Simulation summary

## Sn2HfBa3O9 in P-3m1
hybrid DFT (HSE06) results
calculated E_gap: 4.34 eV

## boron(III) chloride in P63/m, pressure: 8 GPa
B3LYP results
calculated E_gap: 5.64 eV